Calculated properties

- MgS (P63mc): DFT (r2SCAN) unit cell volume (Z = 4) 180.6 Å³
- Mg4PbSe5 (Imm2): DFT (r2SCAN) cell volume V 569.9 Å³, number of formula units Z 2
- Na3BO3 (sodium orthoborate) (Imm2): DFT (r2SCAN) cell volume 172.9 Å³, number of formula units Z 2, volume per atom 12.35 Å³
- BeBr2 (Ibam): PET-OMat-S+D3(BJ) (machine-learned potential) unit cell volume 316.0 Å³, number of formula units Z 4, volume per atom 26.33 Å³